Calculated properties

PBEsol+DMFT run on Ti₂NbP (Cmcm) finished: Sommerfeld coefficient γ = 7.380 mJ/(mol K²)
r2SCAN run on Rh2AgGa2 (P4/mbm) finished: E above hull = 96 meV per atom, energy of cohesion = 4.37 eV per atom, total density of states (TDOS) at EF = 0.35 per eV per atom, band-structure Sommerfeld coefficient γ_band = 4.05 mJ/(mol K²), theoretical density = 10.19 g/cc
r2SCAN run on ScPd3Pt (C2/m) finished: E above hull = 95 meV per atom, energy of cohesion = 5.09 eV per atom, total density of states (TDOS) at EF = 0.55 per eV per atom, band-structure Sommerfeld coefficient γ_band = 6.50 mJ/(mol K²), theoretical density = 11.77 g/cc, formation energy with SOC = -0.674 eV per atom
r2SCAN run on Sr₃Sn₂N₂ (I4/mmm) finished: E above hull = 28 meV per atom, energy of cohesion = 3.78 eV per atom, total density of states (TDOS) at EF = 0.32 per eV per atom, band-structure Sommerfeld coefficient γ_band = 5.32 mJ/(mol K²), theoretical density = 5.28 g/cc, formation energy with SOC = -0.708 eV per atom
r2SCAN run on Sc₂Co₂Zn (C2/c) finished: E above hull = 108 meV per atom, energy of cohesion = 4.02 eV per atom, total density of states (TDOS) at EF = 0.54 per eV per atom, band-structure Sommerfeld coefficient γ_band = 6.30 mJ/(mol K²), theoretical density = 5.78 g/cc
r2SCAN run on NiPt₃Zn₂ (P4/mmm) finished: E above hull = 49 meV per atom, energy of cohesion = 4.52 eV per atom, total density of states (TDOS) at EF = 0.42 per eV per atom, band-structure Sommerfeld coefficient γ_band = 5.88 mJ/(mol K²), theoretical density = 15.53 g/cc, formation energy with SOC = -0.390 eV per atom
PBEsol+DMFT run on SrTiSb (I4/mmm) finished: Sommerfeld coefficient γ = 13.761 mJ/(mol K²)
PBEsol+DMFT run on Ru5Rh3 (Im-3m) finished: Sommerfeld coefficient γ = 71.944 mJ/(mol K²)
r2SCAN run on Cs₂MgH₄ (I4/mmm) finished: constant-volume heat capacity at 50 K = 42.0 J/(mol K), constant-volume heat capacity at 100 K = 60.9 J/(mol K), constant-volume heat capacity at 200 K = 84.7 J/(mol K), constant-volume heat capacity at 298 K = 109.2 J/(mol K), constant-volume heat capacity at 600 K = 149.1 J/(mol K), constant-volume heat capacity at 1000 K = 164.5 J/(mol K)
PBEsol+DMFT at 600 K with a fixed double counting run on Hf₃Fe₃Ga₂Ge (P6̄2m), double counting: fixed, bands: pbesol, kelvin: 600 finished: minimum of the magnetic-ion character at the VBM and at the CBM (DMFT, 0 if gapless or if the gap is set by a wide band) = 0.00 %, electronic heat capacity coefficient by DMFT = 39.6 mJ/(mol K²)
r2SCAN+rVV10 run on Sr6As2PS (P21/c) finished: E above hull = 97 meV per atom, energy of cohesion = 3.86 eV per atom, total density of states (TDOS) at EF = 0.22 per eV per atom, band-structure Sommerfeld coefficient γ_band = 5.2 mJ/(mol K²), theoretical density = 3.75 g/cc
r2SCAN run on Zr₅CdPb₃ (P6₃/mcm) finished: E above hull = 0.0 meV per atom, energy of cohesion = 4.57 eV per atom, total density of states (TDOS) at EF = 0.67 per eV per atom, band-structure Sommerfeld coefficient γ_band = 14.22 mJ/(mol K²), theoretical density = 9.66 g/cc, formation energy with SOC = -0.365 eV per atom
PBEsol+DMFT at 600 K with a fixed double counting run on Sc₆MgNi₂ (Immm) finished: minimum of the magnetic-ion character at the VBM and at the CBM (DMFT, 0 if gapless or if the gap is set by a wide band) = 0.00 %, electronic heat capacity coefficient by DMFT = 28.71 mJ/(mol K²)
PBEsol+DMFT run on NiFe2Se4 (C2/m), -2.25% biaxial strain in the (001) plane finished: Sommerfeld coefficient γ = 96.46 mJ/(mol K²)
r2SCAN run on UCuP₂ (I4/mmm) finished: E above hull = 17 meV per atom, energy of cohesion = 4.83 eV per atom, total density of states (TDOS) at EF = 0.65 per eV per atom, band-structure Sommerfeld coefficient γ_band = 6.12 mJ/(mol K²), theoretical density = 8.86 g/cc, formation energy with SOC = -0.805 eV per atom; vs measured: UCuP2 (tetragonal): density = 9.01 g/cm³
r2SCAN run on MoNi₄Pt₃ (Immm) finished: E above hull = 97 meV per atom, energy of cohesion = 5.25 eV per atom, total density of states (TDOS) at EF = 1.26 per eV per atom, band-structure Sommerfeld coefficient γ_band = 23.68 mJ/(mol K²), theoretical density = 14.56 g/cc, formation energy with SOC = -0.092 eV per atom
r2SCAN+U run on NiSn(BO₃)₂ (R3̄) finished: constant-volume heat capacity at 50 K = 13 J/(mol K), constant-volume heat capacity at 100 K = 51 J/(mol K), constant-volume heat capacity at 200 K = 114 J/(mol K), constant-volume heat capacity at 298 K = 153 J/(mol K), constant-volume heat capacity at 600 K = 210 J/(mol K), constant-volume heat capacity at 1000 K = 233 J/(mol K)
r2SCAN run on CaBi₃Ru₄O₁₄ (C2) finished: E above hull = 0.0 meV per atom, energy of cohesion = 4.81 eV per atom, total density of states (TDOS) at EF = 0.21 per eV per atom, band-structure Sommerfeld coefficient γ_band = 11.0 mJ/(mol K²), theoretical density = 7.90 g/cc, formation energy with SOC = -1.388 eV per atom
r2SCAN run on Ba₃Ga₄Sn₇ (C2/m) finished: E above hull = 96 meV per atom, energy of cohesion = 3.26 eV per atom, total density of states (TDOS) at EF = 0.33 per eV per atom, band-structure Sommerfeld coefficient γ_band = 11.1 mJ/(mol K²), theoretical density = 6.36 g/cc, formation energy with SOC = -0.384 eV per atom
r2SCAN run on CaPdAuGe (P4/nmm) finished: E above hull = 66 meV per atom, energy of cohesion = 4.05 eV per atom, total density of states (TDOS) at EF = 0.45 per eV per atom, band-structure Sommerfeld coefficient γ_band = 4.24 mJ/(mol K²), theoretical density = 8.59 g/cc, formation energy with SOC = -0.675 eV per atom
r2SCAN run on Ca₄Pd₂AgAu (R3̄m) finished: E above hull = 31 meV per atom, energy of cohesion = 3.47 eV per atom, total density of states (TDOS) at EF = 0.47 per eV per atom, band-structure Sommerfeld coefficient γ_band = 8.80 mJ/(mol K²), theoretical density = 6.15 g/cc, formation energy with SOC = -0.615 eV per atom
r2SCAN+rVV10 run on SrYAgTe₂S (Cmcm) finished: constant-volume heat capacity at 50 K = 69.0 J/(mol K), constant-volume heat capacity at 100 K = 115.2 J/(mol K), constant-volume heat capacity at 200 K = 139.2 J/(mol K), constant-volume heat capacity at 298 K = 144.6 J/(mol K), constant-volume heat capacity at 600 K = 148.2 J/(mol K), constant-volume heat capacity at 1000 K = 149.4 J/(mol K)
r2SCAN run on Hf₂TaBi (P4/mmm) finished: E above hull = 72 meV per atom, energy of cohesion = 5.83 eV per atom, total density of states (TDOS) at EF = 0.61 per eV per atom, band-structure Sommerfeld coefficient γ_band = 5.80 mJ/(mol K²), theoretical density = 14.52 g/cc, formation energy with SOC = -0.067 eV per atom
r2SCAN run on monazite-type LaAsO₄ finished: S_vib(50 K) = 10.2 J/(mol K), S_vib(100 K) = 36.6 J/(mol K), S_vib(200 K) = 87.6 J/(mol K), S_vib(298 K) = 128.4 J/(mol K), S_vib(600 K) = 216.6 J/(mol K), S_vib(1000 K) = 288.6 J/(mol K)
r2SCAN+rVV10 run on Ba₃As (R3̄m) finished: E above hull = 70 meV per atom, energy of cohesion = 3.22 eV per atom, total density of states (TDOS) at EF = 0.19 per eV per atom, band-structure Sommerfeld coefficient γ_band = 1.76 mJ/(mol K²), theoretical density = 3.61 g/cc
r2SCAN run on BaYAgS₃ (Cmcm) finished: constant-volume heat capacity at 50 K = 51.0 J/(mol K), constant-volume heat capacity at 100 K = 97.2 J/(mol K), constant-volume heat capacity at 200 K = 131.4 J/(mol K), constant-volume heat capacity at 298 K = 141.0 J/(mol K), constant-volume heat capacity at 600 K = 147.6 J/(mol K), constant-volume heat capacity at 1000 K = 148.8 J/(mol K)
r2SCAN run on GdAl3(BO3)4 (R32) finished: constant-volume heat capacity at 50 K = 22 J/(mol K), constant-volume heat capacity at 100 K = 80 J/(mol K), constant-volume heat capacity at 200 K = 206 J/(mol K), constant-volume heat capacity at 298 K = 292 J/(mol K), constant-volume heat capacity at 600 K = 414 J/(mol K), constant-volume heat capacity at 1000 K = 462 J/(mol K)
PBEsol+DMFT run on A15 V₃Ir, under uniaxial strain of +3% in the [001] direction finished: Sommerfeld coefficient γ = 8.448 mJ/(mol K²)
r2SCAN run on Zr6PtSn (Pm-3) finished: E above hull = 22 meV per atom, energy of cohesion = 5.89 eV per atom, total density of states (TDOS) at EF = 1.08 per eV per atom, band-structure Sommerfeld coefficient γ_band = 20.40 mJ/(mol K²), theoretical density = 8.47 g/cc, formation energy with SOC = -0.508 eV per atom
PBEsol+DMFT run on beta-V₂N finished: Sommerfeld coefficient γ = 4.974 mJ/(mol K²)
r2SCAN run on VSb₂ (I4/mcm) finished: E above hull = 105 meV per atom, energy of cohesion = 3.34 eV per atom, total density of states (TDOS) at EF = 0.46 per eV per atom, band-structure Sommerfeld coefficient γ_band = 3.24 mJ/(mol K²), theoretical density = 7.62 g/cc, formation energy with SOC = -0.085 eV per atom
r2SCAN run on co-substituted AgZn (Cu on 2/10 Ag sites, Ga on 3/10 Zn sites) finished: reaction volume change ΔV/V0 (elements → compound) = -4.88 %, formation enthalpy ΔHf = -0.00511 eV/atom, E(compound) − E(competing phases) = 0.042 eV/atom